Simulation summary

monoclinic PdZr2Te4 in C2/m | r2SCAN+rVV10 | total DOS at the Fermi energy calculated with SOC 0.26 per eV per atom
tetragonal PdPt12Cu3 in P4/mmm | r2SCAN meta-GGA | total DOS at the Fermi energy calculated with SOC 0.90 per eV per atom
monoclinic In2Hf3Se6 in C2/m | r2SCAN+rVV10 | total DOS at the Fermi energy calculated with SOC 0.36 per eV per atom
MoMnIrSi in F-43m | r2SCAN meta-GGA | total DOS at the Fermi energy calculated with SOC 0.28 per eV per atom
CaMgAuAl in Amm2 | r2SCAN meta-GGA | total DOS at the Fermi energy calculated with SOC 0.35 per eV per atom